DFT results

RbFe₂Cl₆ (space group C2) | r2SCAN+U+rVV10 | energy above hull (E_hull): 95 meV atom⁻¹ | density: 2.46 g cm⁻³
CsAc(SeO4)2 (space group P-3) | r²SCAN | energy above hull (E_hull): 33 meV atom⁻¹ | cohesion energy: 4.36 eV per atom | density: 4.22 g cm⁻³ | energy of formation including the spin-orbit interaction: -1.689 eV per atom
CaPtV₂O₈ (space group P3̄m1) | r²SCAN | energy above hull (E_hull): 82 meV atom⁻¹ | cohesion energy: 5.51 eV per atom | density: 4.59 g cm⁻³ | energy of formation including the spin-orbit interaction: -2.197 eV per atom
BaMgBr₄ (space group I4₁/a) | r2SCAN+rVV10 | energy above hull (E_hull): 49 meV atom⁻¹ | cohesion energy: 3.75 eV per atom | density: 4.01 g cm⁻³
C₁₃H₇F₆N₅ (space group C2/c) | r2SCAN+rVV10 | energy above hull (E_hull): 291 meV atom⁻¹ | cohesion energy: 5.11 eV per atom | density: 1.83 g cm⁻³
Sb₂Te₂S (space group Pnma) | r2SCAN+rVV10 | energy above hull (E_hull): 69 meV atom⁻¹ | cohesion energy: 2.86 eV per atom | density: 5.54 g cm⁻³ | energy of formation including the spin-orbit interaction: -0.117 eV per atom
C₈H₆Br₄ (space group P1̄) | r2SCAN+rVV10 | energy above hull (E_hull): 141 meV atom⁻¹ | cohesion energy: 4.55 eV per atom | density: 2.71 g cm⁻³
Fr2LiMoI6 (space group Fm-3m) | r2SCAN+U+rVV10 | energy above hull (E_hull): 22 meV atom⁻¹ | density: 5.52 g cm⁻³ | energy of formation including the spin-orbit interaction: -1.158 eV per atom
ordered Cd₀.₈Zn₀.₂S (space group R3m) | r²SCAN | energy above hull (E_hull): 24 meV atom⁻¹ | cohesion energy: 2.87 eV per atom | density: 4.64 g cm⁻³
Ni2In-type CaH2 (space group P63/mmc) | r²SCAN | energy above hull (E_hull): 61 meV atom⁻¹ | cohesion energy: 2.86 eV per atom | density: 2.10 g cm⁻³; vs measured: CaH2 (Pnma): cohesive energy 2.75 eV per atom; CaH2 (distorted PbCl2 type, Pnma): density 1.9 g/cm³
Mn₅SnBr₁₂ (space group C2/m) | r2SCAN+U+rVV10 | energy above hull (E_hull): 17 meV atom⁻¹ | density: 4.45 g cm⁻³ | energy of formation including the spin-orbit interaction: -1.165 eV per atom
Pb₂MnReO₆ (space group I4mm) | r2SCAN+U | energy above hull (E_hull): 6 meV atom⁻¹ | density: 8.96 g cm⁻³ | energy of formation including the spin-orbit interaction: -1.630 eV per atom
NaLuFeO3 (space group Cmcm) | r2SCAN+U | energy above hull (E_hull): 236 meV atom⁻¹ | density: 5.36 g cm⁻³
α-lithium aluminum hydride | r²SCAN | energy above hull (E_hull): 28 meV atom⁻¹ | cohesion energy: 2.62 eV per atom | density: 0.94 g cm⁻³; vs measured: cohesive energy 1472.7 kJ/mol (298.15 K, atomisation enthalpy at 298 K), density 0.917 g/cm³ (monoclinic)
Sr₂Cu₂Cl₇ (space group C2/m) | r2SCAN+rVV10 | energy above hull (E_hull): 105 meV atom⁻¹ | cohesion energy: 3.77 eV per atom | density: 2.90 g cm⁻³
Ba₂Y(CO₃)₂F₃ (space group Pbcn) | r²SCAN | energy above hull (E_hull): 0.0 meV atom⁻¹ | cohesion energy: 6.13 eV per atom | density: 4.62 g cm⁻³
Cs₃FeO₄ (space group Imm2) | r2SCAN+U | energy above hull (E_hull): 37 meV atom⁻¹ | density: 4.61 g cm⁻³
GdZn₃N₃ (space group P6₃/mmc) | r²SCAN | energy above hull (E_hull): 0.0 meV atom⁻¹ | cohesion energy: 3.83 eV per atom | density: 7.49 g cm⁻³
LaS2 (space group Pnma) | r²SCAN | energy above hull (E_hull): 0.0 meV atom⁻¹ | cohesion energy: 5.43 eV per atom | density: 4.82 g cm⁻³; vs measured: LaS2 (phase not stated): cohesive energy 377.81 kcal/mol; LaS2 (tetragonal): density 4.9 g/cm³
Bi₃GaS₆ (space group Cmc2₁) | r2SCAN+rVV10 | energy above hull (E_hull): 34 meV atom⁻¹ | cohesion energy: 3.42 eV per atom | density: 6.05 g cm⁻³ | energy of formation including the spin-orbit interaction: -0.406 eV per atom
chalcopyrite-type LiPN₂ | r²SCAN | energy above hull (E_hull): 0.0 meV atom⁻¹ | cohesion energy: 4.60 eV per atom | density: 2.95 g cm⁻³
LiCu₂VSe₄ (space group P4̄2m) | r²SCAN | energy above hull (E_hull): 3 meV atom⁻¹ | cohesion energy: 3.78 eV per atom | density: 4.36 g cm⁻³
KBiVBr₆ (space group P3̄1c) | r2SCAN+U+rVV10 | energy above hull (E_hull): 30 meV atom⁻¹ | density: 4.27 g cm⁻³ | energy of formation including the spin-orbit interaction: -1.154 eV per atom
SrAgCrSe3 (space group P21/m) | r²SCAN | energy above hull (E_hull): 78 meV atom⁻¹ | cohesion energy: 3.72 eV per atom | density: 5.90 g cm⁻³
Cu₂GaBSe₄ (space group I4̄) | r²SCAN | energy above hull (E_hull): 36 meV atom⁻¹ | cohesion energy: 3.74 eV per atom | density: 5.63 g cm⁻³
ordered RbLiPSe₃ (space group C2/m) | r2SCAN+rVV10 | energy above hull (E_hull): 39 meV atom⁻¹ | cohesion energy: 3.23 eV per atom | density: 3.50 g cm⁻³
Ba₅Si₂N₆ (space group C2/c) | r²SCAN | energy above hull (E_hull): 7 meV atom⁻¹ | cohesion energy: 4.79 eV per atom | density: 5.49 g cm⁻³
Pb₇SeBr₁₂ (space group R3̄) | r2SCAN+rVV10 | energy above hull (E_hull): 58 meV atom⁻¹ | cohesion energy: 3.07 eV per atom | density: 5.65 g cm⁻³ | energy of formation including the spin-orbit interaction: -0.863 eV per atom
Ba₃In₂WO₉ (space group Immm) | r²SCAN | energy above hull (E_hull): 0.0 meV atom⁻¹ | cohesion energy: 5.58 eV per atom | density: 7.42 g cm⁻³ | energy of formation including the spin-orbit interaction: -2.611 eV per atom
Rb₂MnSnS₄ (space group I4̄) | r2SCAN+rVV10 | energy above hull (E_hull): 21 meV atom⁻¹ | cohesion energy: 3.72 eV per atom | density: 3.45 g cm⁻³ | energy of formation including the spin-orbit interaction: -1.102 eV per atom
SnP2O7 (space group P-1) | r²SCAN | energy above hull (E_hull): 0.0 meV atom⁻¹ | cohesion energy: 5.23 eV per atom | density: 3.58 g cm⁻³ | energy of formation including the spin-orbit interaction: -2.235 eV per atom
Cs3TiBr7 (space group P4/mbm) | r2SCAN+rVV10 | energy above hull (E_hull): 44 meV atom⁻¹ | cohesion energy: 3.38 eV per atom | density: 4.13 g cm⁻³